crystal	space group	functional	result
Hg3 Pd1 Rb1	P6_3/mmc	r2SCAN+rVV10	net moment 0.00 μB per formula unit
S2 Sb2 Te1	R-3m	r2SCAN+rVV10	total spin moment 0.00 μB/formula unit